As2Te2Se in R-3m, rhombohedral, temperature: 600 by scattering in proportion to the density of states in r²SCAN => Seebeck coefficient α (no doping, 600 K, 1/τ ∝ DOS) -31 μV/K